Computed values

compound, symmetry, theory, formation energy [eV/atom]
CuCrTeO6, Pnn2, r2SCAN+U, -1.35